Computed values

Ge7Si2C (R3m), at 3 GPa by GFN1-xTB (tight binding) → mean atomic volume 20.6 A^3/atom
full-Heusler Co2FeSi by LDA → mean atomic volume 10.3 A^3/atom